First-principles data

With DFT-r2SCAN, we obtain for LaIr2B2 (space group Fddd, No. 70) a net moment of 0.00 μB/formula unit.

With DFT-r2SCAN, we obtain for Cs2KOsO6 (space group C2/m, No. 12) a magnetic moment of 0.00 μB per formula unit.

Calculations on CuSiO3 (space group P-62m) with r²SCAN+U+rVV10 (remark: the magnetic order is undecided) yield a net magnetic moment of 0.33 μB per formula unit.

With r²SCAN+U, we obtain for EuNiF5 (space group C2/c, No. 15) a net magnetic moment of 0.00 μB/formula unit.

Calculations on chalcopyrite AgInS2 (space group I-42d) with r²SCANh yield a net magnetic moment per formula unit of 0.00 μB.

With DFT-r2SCAN, we obtain for FeB2 (space group P63/mmc, No. 194) a magnetic moment of 0.00 μB/formula unit.

Calculations on SnC6P2H18Cl4 (space group P21/c, No. 14) with DFT-r2SCAN yield a total spin moment of 0.00 μB per formula unit.

Calculations on Sc4MgNi2Pd2 (space group I4/mmm) with DFT-r2SCAN yield a net magnetic moment of 0.00 μB per formula unit.

Calculations on K2AlNbO5 (space group P-6m2, No. 187) with DFT-r2SCAN yield a total spin moment of 0.00 μB per formula unit.

With DFT-PBE, we obtain for Sr2MnReO6 (space group Fm-3m) (remark: doubtful) a net magnetic moment per formula unit of 1.34 μB.

With DFT-r2SCAN, we obtain for MnRhIrSi (space group F-43m, No. 216) a total magnetic moment per formula unit of 5.00 μB.

Calculations on RbAg2NbS4 (space group I222) with DFT-r2SCAN yield a magnetic moment of 0.00 μB/formula unit.